First-principles data

Q: What does DFT (r2SCAN) give for tetragonal Ga2Rh4NiY in #123 (remark: metallic, and in good metals electrons carry most of the heat)?
A: The bulk over shear modulus is 2.58, the longitudinal sound speed is 5.25 km/s, the transverse sound speed is 2.65 km/s, the mean sound speed is 2.98 km/s, the Debye temperature is 362 K and the minimum lattice thermal conductivity is 0.98 W/(m K).

Task: estimate the DFT (r2SCAN) result for orthorhombic ordered ScSb0.75As0.25 in #65.
Answer: bulk modulus 75 GPa

Q: What does r2SCAN+rVV10 give for Si3N4(10-10) [P6_3/m] covered by W2B(101) [I4/mcm] (remark: this method failed a lab check: work of separation)?
A: The work of separation is 3.32 J/m².

Q: What does r2SCAN+SOC give for hexagonal NiCo in #187?
A: The magnetic anisotropy constant is 1.74 MJ/m³, the magnetic anisotropy energy is 0.12 meV per magnetic atom, the magnetic anisotropy field is 3.1 T, the magnetic hardness parameter is 1.04, the bound on the energy product is 406 kJ/m³ and the spin magnetisation is 1.43 T.
In experiments on Co0.5Ni0.5 (alloy, Fm-3m), the magnetic anisotropy constant is -0.0108 MJ/m³ (293 K, K1; composition in %). In experiments on Co0.5Ni0.5 (alloy, fcc, Fm-3m), the saturation moment per atom is 1.173 μB (298 K).

Q: What does vdW-DF-cx give for orthorhombic Al2CuY in #63?
A: The density of states within about 0.2 eV of the Fermi level is 0.412 states/eV per atom.

Q: What does DFT (r2SCAN) give for tetragonal SnAl4In3Ba2 in #115?
A: The elastic constant (C11) is 70.7 GPa, the elastic constant (C12) is 40.3 GPa, the elastic constant (C13) is 28.7 GPa, the elastic constant (C33) is 91.0 GPa, the elastic constant (C44) is 36.7 GPa and the elastic constant (C66) is 27.6 GPa.

Task: estimate the DFT (r2SCAN) result for monoclinic Sc4Te3SeS3 in #5.
Answer: lowest optical phonon at the zone centre (negative if imaginary) 18.44 cm⁻¹, mean electronic relative permittivity 10.71 and long-wavelength refractive index (mean over directions) 3.272

Task: estimate the r2SCAN+rVV10 result for monoclinic PdMnTe4 in #10.
Answer: sizes of spin moments (with spin-orbit coupling, Mn) 3.73 μB and net spin moment (with spin-orbit coupling) 3.35 μB per formula unit

Task: estimate the DFT (r2SCAN) result for cubic AuNiTa6 in #200.
Answer: states at Fermi level with spin-orbit coupling 1.40 per eV per atom

Q: What does DFT (r2SCAN) give for Pt9InGa2 in P4/mmm?
A: The states at the Fermi level per eV per atom of its element (Pt 5d) is 0.78, the states at the Fermi level per eV per atom of its element (In 5s) is 0.22, the states at the Fermi level per eV per atom of its element (In 5p) is 0.12, the states at the Fermi level per eV per atom of its element (Ga 4s) is 0.12 and the states at the Fermi level per eV per atom of its element (Ga 4p) is 0.14.

Task: estimate the GFN1-xTB (tight binding) result for monoclinic MoZrS4 in #8 (remark: doubtful: it relaxed to a cell whose proportions differ from the given one's by over 8%).
Answer: volume 19.4 Å³/atom

Q: What does HSE06+SOC give for holes in tetragonal Mo2BiAgO8 in #119?
A: The Seebeck coefficient at 900 K (doping 1e+18 per cm³) is 765 μV/K, the Seebeck coefficient at 900 K (doping 1e+19 per cm³) is 566 μV/K, the Seebeck coefficient at 900 K (doping 1e+20 per cm³) is 368 μV/K and the Seebeck coefficient at 900 K (doping 1e+21 per cm³) is 166 μV/K.

Q: What does DFT (r2SCAN) give for monoclinic Al3Au2Mg2 in #12?
A: The colour CIELAB (L*) is 83, the colour CIELAB (a*) is 3, the colour CIELAB (b*) is -1 and the colour CIELAB (C*) is 3.

Q: What does DFT (r2SCAN) give for C on N's site next to Y on Al's site in wurtzite AlN in P63mc?
A: The binding energy (positive if they attract) (C_N(+3) + Y_Al(0) → C_N–Y_Al(+3)) is 1.50 eV, the binding energy (positive if they attract) (C_N(0) + Y_Al(0) → C_N–Y_Al(0)) is 0.62 eV and the binding energy (positive if they attract) (C_N(-1) + Y_Al(0) → C_N–Y_Al(-1)) is -0.16 eV.

Q: What does DFT (r2SCAN) give for orthorhombic Al4CuRu3 in #47?
A: The elastic constant (C11) is 345 GPa, the elastic constant (C12) is 131 GPa, the elastic constant (C13) is 119 GPa, the elastic constant (C22) is 357 GPa, the elastic constant (C23) is 117 GPa and the elastic constant (C33) is 339 GPa.

Task: estimate the DFT (PBEsol) result for Ru6GaGe in P-6m2.
Answer: volume 13.6 Å³/atom

Task: estimate the r2SCAN+rVV10 result for monoclinic MgBiKSe3 in #11.
Answer: electrons per atom (filled shells, K 3p) 6.0, band centre from the valence band top (filled shells, K 3p) -13.27 eV, electrons per atom (filled shells, Bi 6s) 2.0, band centre from the valence band top (filled shells, Bi 6s) -9.80 eV, electrons per atom (filled shells, Bi 6p) 2.3 and electrons per atom (filled shells, Se 4p) 5.0

Task: estimate the r2SCAN+rVV10 result for monoclinic ordered Rb0.25K0.5Na0.25I in #10.
Answer: field gradient Vzz (Rb) -1.12 ×10²¹ V/m², field gradient's asymmetry (Rb) 0.33, quadrupole coupling size (Rb) 3.62 MHz, highest NQR line (Rb) 1.84 MHz, field gradient Vzz (Na) 0.089 ×10²¹ V/m² and field gradient's asymmetry (Na) 0.22

Task: estimate the DFT (r2SCAN) result for tetragonal Au2IrSc3 in #123.
Answer: volume 18.4 Å³/atom

Task: estimate the r2SCAN+rVV10 result for salesite (CuIO4H).
Answer: mean Bader basin volume (Cu) 10.2 Å³, mean Bader basin volume (H) 1.7 Å³, mean Bader basin volume (I) 15.6 Å³ and mean Bader basin volume (O) 13.8 Å³

Q: What does DFT (r2SCAN) give for hexagonal Zn3Au2NiHf3 in #189?
A: The electrons per atom (filled shells, Hf 5d) is 3.3, the band centre from the Fermi level (filled shells, Hf 5d) is -2.55 eV, the electrons per atom (filled shells, Ni 3d) is 8.9, the band centre from the Fermi level (filled shells, Ni 3d) is -1.97 eV, the electrons per atom (filled shells, Au 5d) is 9.4 and the band centre from the Fermi level (filled shells, Au 5d) is -5.88 eV.

Q: What does r2SCAN+rVV10 give for C14H11NO4S in P-1?
A: The volume is 10.1 Å³/atom.

Q: What does DFT (r2SCAN) give for tetragonal ZnCuZr2 in #123?
A: The colour CIELAB (L*) is 79, the colour CIELAB (a*) is -1, the colour CIELAB (b*) is 7 and the colour CIELAB (C*) is 7.

Q: What does r2SCAN+rVV10 give for glassy 95.8SiO2–4.2Al2O3 (mol%) (remark: a learned potential made the glass; the cells have voids)?
A: The Cahill-Pohl minimum thermal conductivity at 300 K is 1.1 W/(m K), the Cahill-Pohl minimum thermal conductivity at high temperature is 1.2 W/(m K), the longitudinal speed of sound is 6.02 km/s and the transverse speed of sound is 3.68 km/s.